r2SCAN+SOC gives V12CrGe3 [Pmmm, orthorhombic] a Cr orbital moment for magnetization along the b axis of -0.014 μB.
r2SCAN+SOC gives CoPd [R-3m] an orbital moment per Co atom (M ∥ c) of 0.101 μB, an orbital moment per Pd atom (M ∥ c) of 0.023 μB and an orbital moment of Co for a-axis magnetisation of 0.090 μB.
r2SCAN+SOC predicts that VS [P63/mmc, hexagonal] has an orbital moment per V atom (M ∥ c) of -0.022 μB and a V orbital magnetic moment (spin quantization axis along [120]) of -0.019 μB.
r2SCAN+SOC predicts that Hf4CoAu [P4/mmm] has an orbital moment per Co atom (M ∥ c) of 0.061 μB and an orbital moment of Co for a-axis magnetisation of 0.066 μB.
r2SCAN+SOC gives MnCoAl2 [P4/mmm, tetragonal] an orbital moment of Co for a-axis magnetisation of 0.033 μB.
r2SCAN+SOC predicts that YHf2Fe9 [R-3m] has an orbital moment per Y atom (M ∥ c) of -0.003 μB and an orbital moment of Hf for a-axis magnetisation of -0.040 μB.
r2SCAN+SOC predicts that FrCoO2 [Cmcm, orthorhombic] has a Co orbital moment for magnetization along the b axis of 0.088 μB and an orbital moment per Co atom (M ∥ c) of 0.091 μB.
r2SCAN+SOC gives La3MnBi5 [P63/mcm, hexagonal] an orbital moment per Mn atom (M ∥ c) of 0.094 μB and an orbital moment of Mn for a-axis magnetisation of 0.091 μB.
r2SCAN+SOC predicts that Mn7Co [Im-3m] has an orbital moment of Co for a-axis magnetisation of 0.054 μB.
r2SCAN+SOC gives CuCr4S8 [F-43m] an orbital moment of Cu for a-axis magnetisation of 0.020 μB and an orbital moment of Cr for a-axis magnetisation of -0.020 μB.
r2SCAN+SOC predicts that ZrNi4Ir [F-43m, cubic] has an orbital moment of Zr for a-axis magnetisation of -0.002 μB, an orbital moment of Ni for a-axis magnetisation of 0.006 μB and an orbital moment of Ir for a-axis magnetisation of 0.091 μB.
r2SCAN+SOC predicts that NbVAl [Imma, orthorhombic] has an orbital moment per V atom (M ∥ c) of -0.020 μB.
r2SCAN+SOC gives V5Co [Cmmm, orthorhombic] an orbital moment per Co atom (M ∥ c) of 0.037 μB.
r2SCAN+SOC predicts that Hf4CoGe [P4/mcc, tetragonal] has an orbital moment of Co for a-axis magnetisation of 0.013 μB.
r2SCAN+SOC gives Ni5PdGa2 [Pbam, orthorhombic] an orbital moment per Pd atom (M ∥ c) of 0.005 μB and a Pd orbital moment for magnetization along the b axis of 0.004 μB.
r2SCAN+SOC gives MnFeSb [F-43m] an orbital moment of Mn for a-axis magnetisation of 0.017 μB and an orbital moment of Fe for a-axis magnetisation of 0.125 μB.